First-principles data

Crystal, Space group, System, Theory, Remark, Result
titanium pyroarsenate (TiAs₂O₇), C2/c, "point defect Ti_{As}, in the growth that favours it most", r2SCAN with HSE06 band edges, -, defect formation energy at the valence band maximum (q = 0) 2.69 eV; defect formation energy at the valence band maximum (q = -1) 3.78 eV
AgInTeSe, Cc, "Sr on Ag's site, in the growth that favours it most", r2SCAN+rVV10 with HSE06 band edges, -, defect formation energy at the valence band maximum (q = +1) 1.03 eV; defect formation energy at the valence band maximum (q = 0) 1.94 eV; defect formation energy at the valence band maximum (q = -1) 3.55 eV
BaCaMgSbP, Cmc21, "C on P's site, in the growth that favours it most", r2SCAN+rVV10 with HSE06 band edges, -, defect formation energy at the valence band maximum (q = 0) 2.30 eV; defect formation energy at the valence band maximum (q = -1) 2.90 eV
Lu2Ge2O7, P-1, "Er on Lu's site, site 2i at 0.23 0.45 0.24, in the growth that favours it most", r2SCAN with HSE06 band edges, -, defect formation energy at the valence band maximum (q = 0) 0.21 eV
HfSnO4, Cmmm, "Al on Sn's site, in the growth that favours it most", r2SCAN with HSE06 band edges, -, defect formation energy at the valence band maximum (q = +1) 2.25 eV; defect formation energy at the valence band maximum (q = 0) 2.21 eV; defect formation energy at the valence band maximum (q = -1) 3.18 eV
Hf7ZrO16, P-1, "Zr vacancy, in the growth that favours it most", r2SCAN with HSE06 band edges, further charges may be stable, defect formation energy at the valence band maximum (q = +1) 5.80 eV; defect formation energy at the valence band maximum (q = 0) 6.43 eV; defect formation energy at the valence band maximum (q = -1) 8.26 eV; defect formation energy at the valence band maximum (q = -2) 10.28 eV; defect formation energy at the valence band maximum (q = -3) 11.72 eV; defect formation energy at the valence band maximum (q = -4) 13.72 eV
chalcopyrite GaAlAs2, I-42d, "substitutional Tm on the Ga site, at the allowed chemical potentials that minimize its formation energy", r2SCAN with HSE06 band edges, -, defect formation energy at the valence band maximum (q = 0) 1.96 eV
Ba₂SrO₃, Immm, "point defect F_{O}, site 4j at 0.5 0 0.15, in the growth that favours it most", r2SCAN with HSE06 band edges, further charges may be stable, defect formation energy at the valence band maximum (q = +1) -2.98 eV
InAlN₂, Pmc2₁, "point defect N_{Al}, in equilibrium with the phases into which the crystal would decompose", r2SCAN with HSE06 band edges, -, defect formation energy at the valence band maximum (q = +1) 4.88 eV; defect formation energy at the valence band maximum (q = 0) 6.36 eV; defect formation energy at the valence band maximum (q = -1) 9.02 eV; defect formation energy at the valence band maximum (q = -2) 11.23 eV
NaBaPdH3, P63/mmc, "H vacancy, in equilibrium with the phases into which the crystal would decompose", r2SCAN with HSE06 band edges, -, defect formation energy at the valence band maximum (q = +3) -0.23 eV; defect formation energy at the valence band maximum (q = +1) -0.76 eV; defect formation energy at the valence band maximum (q = 0) 0.57 eV; defect formation energy at the valence band maximum (q = -1) 2.43 eV
AgVO₃·H₂O, Pnma, "point defect Va_{Ag}, in the growth that favours it most", r2SCAN+rVV10 with HSE06 band edges, further charges may be stable, defect formation energy at the valence band maximum (q = 0) 1.27 eV; defect formation energy at the valence band maximum (q = -1) 2.26 eV
CsPrS₂, R-3m, "point defect Cs_{Pr}, in the growth that favours it most", r2SCAN+rVV10 with HSE06 band edges, further charges may be stable, defect formation energy at the valence band maximum (q = -1) 3.64 eV; defect formation energy at the valence band maximum (q = -2) 4.74 eV
Mg₂SnSiAs₄, I-4, "point defect Vac_{Mg}, site 2c at 0 0.5 0.25, in the growth that favours it most", r2SCAN+rVV10 with HSE06 band edges, further charges may be stable, defect formation energy at the valence band maximum (q = +2) 1.47 eV; defect formation energy at the valence band maximum (q = +1) 2.09 eV; defect formation energy at the valence band maximum (q = 0) 2.65 eV; defect formation energy at the valence band maximum (q = -1) 2.91 eV; defect formation energy at the valence band maximum (q = -2) 3.53 eV
Ba₄MgSi₂N₆, Fddd, "point defect C_{N}, site 16f at 0.12 0.51 0.12, in the growth that favours it most", r2SCAN with HSE06 band edges, -, defect formation energy at the valence band maximum (q = +1) 1.69 eV; defect formation energy at the valence band maximum (q = 0) 2.04 eV; defect formation energy at the valence band maximum (q = -1) 3.24 eV
Mg₂HgCdS₄, I-42m, "point defect N_{S}, in the growth that favours it most", r2SCAN with HSE06 band edges, -, defect formation energy at the valence band maximum (q = +2) 3.16 eV; defect formation energy at the valence band maximum (q = +1) 3.60 eV; defect formation energy at the valence band maximum (q = -1) 5.12 eV
Ba₂ZnF₆, I4/mmm, "point defect Hᵢ, in the growth that favours it most", r2SCAN with HSE06 band edges, -, defect formation energy at the valence band maximum (q = +1) -2.55 eV; defect formation energy at the valence band maximum (q = -1) 6.46 eV
ZnSiAsP, Cc, "point defect Al_{Zn}, in the growth that favours it most", r2SCAN with HSE06 band edges, -, defect formation energy at the valence band maximum (q = +1) -0.56 eV; defect formation energy at the valence band maximum (q = 0) 1.22 eV; defect formation energy at the valence band maximum (q = -1) 3.46 eV
ZrGeTe₄, Cmc2₁, "point defect F_{Te}, site 4a at 0 0.22 0.42, in the growth that favours it most", r2SCAN+rVV10 with HSE06 band edges, further charges may be stable, defect formation energy at the valence band maximum (q = +1) 1.04 eV; defect formation energy at the valence band maximum (q = 0) 1.76 eV
Ba₂MgMoO₆, Fm-3m, "point defect K_{Ba}, in the growth that favours it most", r2SCAN with HSE06 band edges, -, defect formation energy at the valence band maximum (q = +1) 1.66 eV; defect formation energy at the valence band maximum (q = 0) 1.78 eV
cubic antiperovskite K₃OI, -, "point defect Oᵢ, in the growth that favours it most", r2SCAN+rVV10 with HSE06 band edges, further charges may be stable, defect formation energy at the valence band maximum (q = 0) 0.71 eV; defect formation energy at the valence band maximum (q = -1) 2.55 eV; defect formation energy at the valence band maximum (q = -2) 4.66 eV
Pa₃Rh₃Sb₄, I-43d, "point defect Vac_{Rh}, in the growth that favours it most", r2SCAN with HSE06 band edges, further charges may be stable, defect formation energy at the valence band maximum (q = +1) -0.18 eV; defect formation energy at the valence band maximum (q = 0) 0.38 eV; defect formation energy at the valence band maximum (q = -1) 0.99 eV; defect formation energy at the valence band maximum (q = -3) 3.56 eV
Sr₂ZnP₂, Ibam, "point defect Zn_{P}, in the growth that favours it most", r2SCAN+rVV10 with HSE06 band edges, -, defect formation energy at the valence band maximum (q = +3) 0.38 eV; defect formation energy at the valence band maximum (q = +2) 0.50 eV; defect formation energy at the valence band maximum (q = +1) 0.97 eV; defect formation energy at the valence band maximum (q = -1) 3.10 eV; defect formation energy at the valence band maximum (q = -2) 4.60 eV
CdZn₃Se₄, P-43m, "point defect Cr_{Zn}, in the growth that favours it most", r2SCAN with HSE06 band edges, -, defect formation energy at the valence band maximum (q = +2) 0.10 eV; defect formation energy at the valence band maximum (q = +1) 0.02 eV; defect formation energy at the valence band maximum (q = 0) 0.74 eV; defect formation energy at the valence band maximum (q = -1) 2.78 eV
In₂Se₂S, I4₁md, "point defect F_{S}, in the growth that favours it most", r2SCAN+rVV10 with HSE06 band edges, -, defect formation energy at the valence band maximum (q = +1) -0.29 eV; defect formation energy at the valence band maximum (q = -1) 3.01 eV